Computed values

r2SCAN + SOC predicts that 3R-zirconium dichloride (remark: The undoped crystal's own electrons and holes change the coefficient by 10 μV/K or more up to 10¹⁸ per cm³ at 900 K, and the second set's often at heavier doping and lower temperature too. Those values hang on the gap, and on giving electrons and holes the same relaxation time. r2SCAN usually makes a gap too narrow. HSE06 gives these bands a gap of 1.36 eV) has a undoped Seebeck coefficient (600 K) of 141 μV/K and a undoped Seebeck coefficient (900 K) of 111 μV/K.
HSE06 + SOC predicts that SrGa2P2 in R-3m has a undoped Seebeck coefficient (300 K) of 274 μV/K, a undoped Seebeck coefficient (600 K) of 92 μV/K and a undoped Seebeck coefficient (900 K) of 38 μV/K.
r2SCAN + SOC predicts that Ca2ZnP2 in Cmc2_1 has a undoped Seebeck coefficient (600 K) of -308 μV/K and a undoped Seebeck coefficient (900 K) of -230 μV/K.
r2SCAN + SOC gives CsNdTe2 in R-3m a undoped Seebeck coefficient (600 K) of -74 μV/K and a undoped Seebeck coefficient (900 K) of -148 μV/K.
HSE06 + SOC gives HgGeSe in C2/m a undoped Seebeck coefficient (best conducting, 300 K) of -18 μV/K, a undoped Seebeck coefficient (best conducting, 600 K) of -34 μV/K, a undoped Seebeck coefficient (best conducting, 900 K) of -46 μV/K, a undoped Seebeck coefficient (second, 300 K) of -3 μV/K and a undoped Seebeck coefficient (second, 900 K) of 1 μV/K.
r2SCAN + SOC gives SrAlGeF in P4/nmm (remark: The undoped crystal's own electrons and holes change the coefficient by 10 μV/K or more up to 10²⁰ per cm³ at 300 K, up to 10²⁰ at 600 K and up to 10²¹ at 900 K, and the second set's often at heavier doping and lower temperature too. Those values hang on the overlap, and on giving electrons and holes the same relaxation time. r2SCAN can close a real gap. HSE06 gives these bands no gap) a undoped Seebeck coefficient (a, 300 K) of 43 μV/K, a undoped Seebeck coefficient (a, 600 K) of 53 μV/K and a undoped Seebeck coefficient (a, 900 K) of 46 μV/K.
HSE06 + SOC gives PtSnS in Pca2_1 a undoped Seebeck coefficient (a, 600 K) of -578 μV/K, a undoped Seebeck coefficient (a, 900 K) of -353 μV/K, a undoped Seebeck coefficient (b, 600 K) of 97 μV/K, a undoped Seebeck coefficient (b, 900 K) of 86 μV/K, a undoped Seebeck coefficient (c, 600 K) of -522 μV/K and a undoped Seebeck coefficient (c, 900 K) of -334 μV/K.
HSE06 + SOC gives Hg3ZnS4 in P-43m a undoped Seebeck coefficient (600 K) of -617 μV/K and a undoped Seebeck coefficient (900 K) of -384 μV/K.
r2SCAN + SOC gives GaAlSbAs in R3m (remark: The undoped crystal's own electrons and holes change the coefficient by 10 μV/K or more up to 10¹⁹ per cm³ at 300 K, up to 10¹⁹ at 600 K and up to 10²⁰ at 900 K, and the second set's often at heavier doping and lower temperature too. Those values, of which some even have their sign reversed, hang on the gap, and on giving electrons and holes the same relaxation time. r2SCAN usually makes a gap too narrow. HSE06 gives these bands a gap of 0.04 eV) a undoped Seebeck coefficient (300 K) of -23 μV/K, a undoped Seebeck coefficient (600 K) of -35 μV/K and a undoped Seebeck coefficient (900 K) of -38 μV/K.
HSE06 + SOC gives LaTiAsO2 in Cmcm a undoped Seebeck coefficient (c, 300 K) of -5 μV/K, a undoped Seebeck coefficient (c, 600 K) of 14 μV/K and a undoped Seebeck coefficient (c, 900 K) of 31 μV/K.
HSE06 + SOC predicts that CaBi2O5 in Cmcm has a undoped Seebeck coefficient (c, 300 K) of -3 μV/K, a undoped Seebeck coefficient (c, 600 K) of -5 μV/K and a undoped Seebeck coefficient (c, 900 K) of -7 μV/K.
r2SCAN + SOC gives Sr2Sb2O2Te3 in C2/m (remark: The undoped crystal's own electrons and holes change the coefficient by 10 μV/K or more up to 10¹⁹ per cm³ at 600 K and up to 10¹⁹ at 900 K, and the second set's often at heavier doping and lower temperature too. Those values hang on the gap, and on giving electrons and holes the same relaxation time. r2SCAN usually makes a gap too narrow. HSE06 gives these bands a gap of 0.53 eV) a undoped Seebeck coefficient (300 K) of 40 μV/K.
r2SCAN + SOC gives cesium tetrachloroaurate in C2/c a undoped Seebeck coefficient (900 K) of -188 μV/K.
HSE06 + SOC gives RhSbP in P2_1/c a undoped Seebeck coefficient (best conducting, 600 K) of 257 μV/K, a undoped Seebeck coefficient (best conducting, 900 K) of 241 μV/K, a undoped Seebeck coefficient (second, 600 K) of 425 μV/K, a undoped Seebeck coefficient (second, 900 K) of 286 μV/K, a undoped Seebeck coefficient (third, 600 K) of -6 μV/K and a undoped Seebeck coefficient (third, 900 K) of -87 μV/K.
r2SCAN + SOC gives Sr2Sb2O2Se3 in C2/m (remark: The undoped crystal's own electrons and holes change the coefficient by 10 μV/K or more up to 10¹⁸ per cm³ at 900 K, and the second set's often at heavier doping and lower temperature too. Those values hang on the gap, and on giving electrons and holes the same relaxation time. r2SCAN usually makes a gap too narrow. HSE06 gives these bands a gap of 1.12 eV) a undoped Seebeck coefficient (best conducting, 600 K) of -402 μV/K, a undoped Seebeck coefficient (best conducting, 900 K) of -223 μV/K, a undoped Seebeck coefficient (second, 600 K) of 350 μV/K, a undoped Seebeck coefficient (second, 900 K) of 246 μV/K, a undoped Seebeck coefficient (third, 600 K) of 596 μV/K and a undoped Seebeck coefficient (third, 900 K) of 429 μV/K.
HSE06 + SOC predicts that Ag2HgSiSe2S2 in C2 has a undoped Seebeck coefficient (900 K) of -495 μV/K.
r2SCAN + SOC gives Ba2SnTe2S2 in P2_1/m (remark: The undoped crystal's own electrons and holes change the coefficient by 10 μV/K or more up to 10¹⁸ per cm³ at 900 K, and the second set's often at heavier doping and lower temperature too. Those values hang on the gap, and on giving electrons and holes the same relaxation time. r2SCAN usually makes a gap too narrow. HSE06 gives these bands a gap of 1.30 eV) a undoped Seebeck coefficient (best conducting, 600 K) of -722 μV/K, a undoped Seebeck coefficient (best conducting, 900 K) of -559 μV/K, a undoped Seebeck coefficient (second, 600 K) of 589 μV/K, a undoped Seebeck coefficient (second, 900 K) of 426 μV/K, a undoped Seebeck coefficient (third, 600 K) of -86 μV/K and a undoped Seebeck coefficient (third, 900 K) of -100 μV/K.
r2SCAN + SOC predicts that CdInPS in R3m has a undoped Seebeck coefficient (600 K) of -644 μV/K and a undoped Seebeck coefficient (900 K) of -411 μV/K.
HSE06 + SOC predicts that HgCdTe2 in Cm has a undoped Seebeck coefficient (best conducting, 300 K) of -687 μV/K, a undoped Seebeck coefficient (best conducting, 600 K) of -338 μV/K, a undoped Seebeck coefficient (best conducting, 900 K) of -226 μV/K, a undoped Seebeck coefficient (second, 300 K) of -606 μV/K, a undoped Seebeck coefficient (second, 600 K) of -310 μV/K and a undoped Seebeck coefficient (second, 900 K) of -208 μV/K.
HSE06 + SOC gives Cs2SnAs2 in Ibam a undoped Seebeck coefficient (900 K) of -452 μV/K.
r2SCAN + SOC predicts that In2Ga3As3S3 in Pmm2 has a undoped Seebeck coefficient (900 K) of -555 μV/K.
r2SCAN + SOC gives SbS2 in C2/m (remark: The undoped crystal's own electrons and holes change the coefficient by 10 μV/K or more up to 10¹⁹ per cm³ at 900 K, and the second set's often at heavier doping and lower temperature too. Those values hang on the gap, and on giving electrons and holes the same relaxation time. r2SCAN usually makes a gap too narrow. HSE06 gives these bands a gap of 1.34 eV) a undoped Seebeck coefficient (600 K) of -259 μV/K and a undoped Seebeck coefficient (900 K) of -203 μV/K.
r2SCAN + SOC predicts that Cd2ZnSe3 in Imm2 has a undoped Seebeck coefficient (a, 600 K) of -656 μV/K, a undoped Seebeck coefficient (a, 900 K) of -435 μV/K, a undoped Seebeck coefficient (b, 600 K) of -778 μV/K, a undoped Seebeck coefficient (b, 900 K) of -505 μV/K, a undoped Seebeck coefficient (c, 600 K) of -730 μV/K and a undoped Seebeck coefficient (c, 900 K) of -474 μV/K.
r2SCAN + SOC predicts that Cu2HgSnTeSe3 in Cm (remark: The undoped crystal's own electrons and holes change the coefficient by 10 μV/K or more up to 10²⁰ per cm³ at 300 K, up to 10²⁰ at 600 K and up to 10²⁰ at 900 K, and the second set's often at heavier doping and lower temperature too. Those values, of which some even have their sign reversed, hang on the overlap, and on giving electrons and holes the same relaxation time. r2SCAN can close a real gap) has a undoped Seebeck coefficient (best conducting, 300 K) of -9 μV/K, a undoped Seebeck coefficient (best conducting, 600 K) of -26 μV/K, a undoped Seebeck coefficient (best conducting, 900 K) of -31 μV/K, a undoped Seebeck coefficient (second, 300 K) of -49 μV/K, a undoped Seebeck coefficient (second, 600 K) of -62 μV/K and a undoped Seebeck coefficient (second, 900 K) of -65 μV/K.